At the r2SCAN meta-GGA level, the Hf-Zn compound Hf3Zn2 [I4/mmm] shows a net magnetic moment per formula unit of 0.00 μB.
According to r2SCAN meta-GGA, platinum zirconium silicide (Pt2ZrSi) [Cmcm] has a total spin moment per formula unit of 0.00 μB.